[r2SCAN+rVV10] RhSn3F3 [R-3c]: ¹¹⁹Sn QS = 5.44 mm/s